DFT results

CaSnO3(0001) [R-3] on top of LaAlO3(0001) [R-3c]; r2SCAN+rVV10; work of separation: 1.41 J/m²; shortest distance across: 2.19 Å; interface dipole: -2.28 eV
Nb2Se(001) [C2/m] on top of RbSmS2(0001) [R-3m]; r2SCAN+rVV10 (remark: this method failed a lab check: work of separation); work of separation: 0.350 J/m²
Fm-3m Pt(100) on Fd-3m Pd13Te3(100); r2SCAN+rVV10; work of separation: 3.45 J/m²; shortest distance across: 2.65 Å; contact potential: 1.07 eV
Fm-3m CaO(100) on Cmce P(010); r2SCAN+rVV10; work of separation: 0.443 J/m²; shortest distance across: 3.23 Å; interface dipole: -0.570 eV
Cmcm V2B3(010) on I4/mcm Ba3TiS5(001); r2SCAN+rVV10 (remark: this method failed a lab check: work of separation); work of separation: 1.15 J/m²
I4/mmm TiAl3(112) on R-3m CuAlO2(11-20); r2SCAN+rVV10 (remark: this method failed a lab check: work of separation); work of separation: 1.40 J/m²
P21/c As2S3(010) on Pbam PbZrO3(100); r2SCAN+rVV10; work of separation: 0.47 J/m²; shortest distance across: 1.83 Å; interface dipole: 0.97 eV
TiN(001)/rock salt-structured VC(001) interface; r2SCAN+rVV10; work of separation: 1.49 J/m²; work of adhesion (at most twice the metal's surface energy): 1.49 J/m²; contact angle: 100 degrees; spacing: 2.48 Å
Cd(10-11) [P63/mmc] on top of CdSe(110) [F-43m]; r2SCAN+rVV10 (remark: this method failed a lab check: work of separation); work of separation: 0.78 J/m²
Fm-3m TaC(100) on Fd-3m NdPt2(100); r2SCAN+rVV10; work of separation: 2.20 J/m²; shortest distance across: 2.14 Å; contact potential: -0.693 eV
Sb(0001)/ThH2-structured Pt2Si(112) interface; r2SCAN+rVV10 (remark: this method failed its lab check); work of separation: 1.39 J/m²; work of adhesion (at most twice the metal's surface energy): 0.60 J/m²; contact angle: 0 degrees
CaGe2O5(010) [P-1] on top of Ba2ZnN2(110) [I4/mmm]; r2SCAN+rVV10; work of separation: 1.10 J/m²; shortest distance across: 1.90 Å; interface dipole: 1.71 eV